Calculated properties

- hexagonal WO3 (No. 191): r2SCAN unit cell volume 179.2 Å³, number of formula units Z 3
- GeSi2O6 (No. 5): rigid-ion Morse (force field) unit cell volume 247.3 Å³, number of atoms in the cell 18
- Ga2NP (No. 160): SevenNet-0 (machine-learned potential) unit cell volume (hexagonal axes) 395.5 Å³, number of atoms in the cell 24
- NbRuO4 (No. 65): PET-OMat-S (machine-learned potential) cell volume 138.7 Å³, number of atoms in the cell 12, volume per atom 11.56 Å³
- Rb3TlNa2Li2Te4 (No. 42): PBEsol unit cell volume (48 atoms) 1583 Å³
- Pd4In3Sn2Sb (No. 156): r2SCAN unit cell volume (10 atoms) 213.6 Å³
- Cu2CdSnS2Te2 (No. 5): HSE06 conventional cell volume 410.8 Å³, number of formula units Z 2, volume per atom 25.68 Å³
- GaS (Cmcm): SevenNet-l3i5+D3(BJ) (machine-learned potential) cell volume (Z = 8) 343.8 Å³